Crystal; Symmetry; Method; Mean static permittivity; Mean polar phonon [meV]; Mean phonon [meV]
tetragonal YOF; P4/nmm; r²SCAN; 13.1; 62; 37